compound, space group, case, theory, "r2SCAN E_ads(NH3, molecular) [eV]"
Ba4O3, "R-3m, rhombohedral", (0001) face, r2SCAN meta-GGA, -0.81
Ca6Zn2O, "P21/c, monoclinic", (10-4) face, r2SCAN meta-GGA, -0.91